{"formula": "Y₂TaRu₅Si₂", "sg": "P4/mbm", "xc": "r2SCAN", "Y 4d electron count per atom (filled states)": 2.1, "Y 4d-band center vs. EF (occupied states) [eV]": -2.35, "Ta 5d electron count per atom (filled states)": 3.6, "Ta 5d-band center vs. EF (occupied states) [eV]": -2.57, "Ru 4d electron count per atom (filled states)": 7.5, "Ru 4d-band center vs. EF (occupied states) [eV]": -2.32}
{"formula": "Th₅Pb₄", "sg": "P6₃/mcm", "xc": "r2SCAN", "Pb 6p electron count per atom (filled states)": 2.7, "Pb 6p-band center vs. EF (occupied states) [eV]": -1.93}
{"formula": "Ta₅Mn₄Ru", "sg": "P4/mmm", "xc": "r2SCAN", "Ta 5d electron count per atom (filled states)": 3.9, "Ta 5d-band center vs. EF (occupied states) [eV]": -3.21, "Mn 3d electron count per atom (filled states)": 6.0, "Mn 3d-band center vs. EF (occupied states) [eV]": -2.19, "Ru 4d electron count per atom (filled states)": 7.3, "Ru 4d-band center vs. EF (occupied states) [eV]": -3.77}
{"formula": "NaScNb(PO₄)₃", "sg": "R3c", "xc": "r2SCAN", "Sc 3d electron count per atom (filled states)": 1.2, "scandium 3d band centre (filled states only, valence band top at zero) [eV]": -3.51, "Nb 4d electron count per atom (filled states)": 2.5, "niobium 4d band centre (filled states only, valence band top at zero) [eV]": -4.83, "P 3p electron count per atom (filled states)": 1.0, "phosphorus 3p band centre (filled states only, valence band top at zero) [eV]": -5.14}
{"formula": "Ni3Au2Ga2", "sg": "R-3m", "xc": "r2SCAN", "Ni 3d electron count per atom (filled states)": 8.9, "Ni 3d-band center vs. EF (occupied states) [eV]": -1.71, "Au 5d electron count per atom (filled states)": 9.6, "Au 5d-band center vs. EF (occupied states) [eV]": -4.74, "Ga 4s electron count per atom (filled states)": 1.3, "Ga 4s-band center vs. EF (occupied states) [eV]": -7.27}
{"formula": "thorium sesquisulfide", "sg": "Pnma", "xc": "r2SCAN", "Th 6d electron count per atom (filled states)": 2.5, "Th 5f electron count per atom (filled states)": 0.6, "Th 5f-band center vs. EF (occupied states) [eV]": -3.01, "S 3p electron count per atom (filled states)": 4.4, "S 3p-band center vs. EF (occupied states) [eV]": -4.68}
{"formula": "lanthanum yttrium oxide", "sg": "P2₁/m", "xc": "r2SCAN", "La 5d electron count per atom (filled states)": 1.1, "lanthanum 5d band centre (filled states only, valence band top at zero) [eV]": -1.80, "La 4f electron count per atom (filled states)": 0.2, "lanthanum 4f band centre (filled states only, valence band top at zero) [eV]": -0.90, "Y 4d electron count per atom (filled states)": 1.2, "yttrium 4d band centre (filled states only, valence band top at zero) [eV]": -1.81}
{"formula": "Mg8PdIn2", "sg": "I4/mmm", "xc": "r2SCAN", "Pd 4d electron count per atom (filled states)": 9.7, "Pd 4d-band center vs. EF (occupied states) [eV]": -3.49, "In 5s electron count per atom (filled states)": 1.7, "In 5s-band center vs. EF (occupied states) [eV]": -5.76, "In 5p electron count per atom (filled states)": 3.8, "In 5p-band center vs. EF (occupied states) [eV]": -2.46}
{"formula": "LaSc₂Ag₂Sn₂", "sg": "R3̄m", "xc": "r2SCAN", "La 5d electron count per atom (filled states)": 2.2, "La 5d-band center vs. EF (occupied states) [eV]": -2.06, "La 4f electron count per atom (filled states)": 0.1, "La 4f-band center vs. EF (occupied states) [eV]": -1.70, "Sc 3d electron count per atom (filled states)": 1.9, "Sc 3d-band center vs. EF (occupied states) [eV]": -2.19}
{"formula": "BaZrNb₂O₈", "sg": "P3̄m1", "xc": "r2SCAN", "O 2p electron count per atom (filled states)": 4.9, "oxygen 2p band centre (filled states only, valence band top at zero) [eV]": -1.59}
{"formula": "Sc₄InSnC₂", "sg": "P6̄m2", "xc": "r2SCAN", "Sc 3d electron count per atom (filled states)": 1.7, "In 5s electron count per atom (filled states)": 1.3, "In 5s-band center vs. EF (occupied states) [eV]": -4.96, "In 5p electron count per atom (filled states)": 2.4, "In 5p-band center vs. EF (occupied states) [eV]": -1.93, "Sn 5s electron count per atom (filled states)": 1.5}
{"formula": "Ca₂AsN₃", "sg": "Cmce", "xc": "r2SCAN", "As 4s electron count per atom (filled states)": 0.7, "arsenic 4s band centre (filled states only, valence band top at zero) [eV]": -11.27, "As 4p electron count per atom (filled states)": 1.5, "arsenic 4p band centre (filled states only, valence band top at zero) [eV]": -5.02, "N 2p electron count per atom (filled states)": 4.5, "nitrogen 2p band centre (filled states only, valence band top at zero) [eV]": -2.21}
{"formula": "Cu₂ScTe₃", "sg": "C2/m", "xc": "r²SCAN+rVV10", "Cu 3d electron count per atom (filled states)": 9.8, "Cu 3d-band center vs. EF (occupied states) [eV]": -2.62, "Sc 3d electron count per atom (filled states)": 1.8, "Sc 3d-band center vs. EF (occupied states) [eV]": -2.09, "Te 5s electron count per atom (filled states)": 1.8, "Te 5s-band center vs. EF (occupied states) [eV]": -11.15}
{"formula": "TiPd₃In", "sg": "C2/c", "xc": "r2SCAN", "Ti 3d electron count per atom (filled states)": 2.7, "Ti 3d-band center vs. EF (occupied states) [eV]": -2.12, "Pd 4d electron count per atom (filled states)": 9.3, "Pd 4d-band center vs. EF (occupied states) [eV]": -3.33, "In 5s electron count per atom (filled states)": 1.1, "In 5s-band center vs. EF (occupied states) [eV]": -6.50}
{"formula": "Ra3HfSn2O9", "sg": "P-3m1", "xc": "r2SCAN", "O 2p electron count per atom (filled states)": 5.2, "oxygen 2p band centre (filled states only, valence band top at zero) [eV]": -1.57}
{"formula": "RbHgTe", "sg": "Imm2", "xc": "r²SCAN+rVV10", "Te 5p electron count per atom (filled states)": 5.1, "Te 5p-band center vs. EF (occupied states) [eV]": -2.14}
{"formula": "Ba₂Ir₂Ga₅", "sg": "P4/mmm", "xc": "r2SCAN", "Ga 4p electron count per atom (filled states)": 2.2, "Ga 4p-band center vs. EF (occupied states) [eV]": -2.96}
{"formula": "Sc₂Mg₂Ag₂CdTl", "sg": "P4̄m2", "xc": "r2SCAN", "Tl 6s electron count per atom (filled states)": 1.6, "Tl 6s-band center vs. EF (occupied states) [eV]": -7.29, "Tl 6p electron count per atom (filled states)": 3.2, "Tl 6p-band center vs. EF (occupied states) [eV]": -2.47}
{"formula": "Cs2GeO3", "sg": "P21/c", "xc": "r2SCAN", "Cs 5p electron count per atom (filled states)": 5.9, "cesium 5p band centre (filled states only, valence band top at zero) [eV]": -7.00, "Ge 4s electron count per atom (filled states)": 0.6, "germanium 4s band centre (filled states only, valence band top at zero) [eV]": -7.20, "Ge 4p electron count per atom (filled states)": 1.0, "germanium 4p band centre (filled states only, valence band top at zero) [eV]": -3.35}
{"formula": "Ce₅Th₃N₈", "sg": "R3̄m", "xc": "r2SCAN", "Th 5f electron count per atom (filled states)": 0.6, "Th 5f-band center vs. EF (occupied states) [eV]": -2.57, "N 2p electron count per atom (filled states)": 3.9, "N 2p-band center vs. EF (occupied states) [eV]": -3.16}
{"formula": "Nb₅SnGe₂", "sg": "I4/mcm", "xc": "r2SCAN", "Ge 4s electron count per atom (filled states)": 1.2, "Ge 4s-band center vs. EF (occupied states) [eV]": -9.89, "Ge 4p electron count per atom (filled states)": 2.8, "Ge 4p-band center vs. EF (occupied states) [eV]": -3.97}
{"formula": "La₂PtCu", "sg": "Pmc2₁", "xc": "r2SCAN", "La 5d electron count per atom (filled states)": 2.2, "La 5d-band center vs. EF (occupied states) [eV]": -2.14, "La 4f electron count per atom (filled states)": 0.2, "La 4f-band center vs. EF (occupied states) [eV]": -2.15, "Pt 5d electron count per atom (filled states)": 8.9, "Pt 5d-band center vs. EF (occupied states) [eV]": -3.48}
{"formula": "Rb₂Zn₅As₄", "sg": "Cmcm", "xc": "r2SCAN", "Rb 4p electron count per atom (filled states)": 6.0, "rubidium 4p band centre (filled states only, valence band top at zero) [eV]": -11.86, "Zn 3d electron count per atom (filled states)": 10, "zinc 3d band centre (filled states only, valence band top at zero) [eV]": -7.25, "As 4s electron count per atom (filled states)": 1.8, "arsenic 4s band centre (filled states only, valence band top at zero) [eV]": -10.72}
{"formula": "La3Ga2", "sg": "P4/mbm", "xc": "r2SCAN", "La 5d electron count per atom (filled states)": 2.1, "La 5d-band center vs. EF (occupied states) [eV]": -1.20, "La 4f electron count per atom (filled states)": 0.1, "La 4f-band center vs. EF (occupied states) [eV]": -0.73, "Ga 4s electron count per atom (filled states)": 1.2, "Ga 4s-band center vs. EF (occupied states) [eV]": -5.78}